DFT results

RPBE gives the (110) surface plane of inverse Heusler CoFe2Si (remark: on (110), next to Co, Fe and Si) a RPBE dissociative adsorption energy of N2 (adjacent fragments) of -0.29 eV.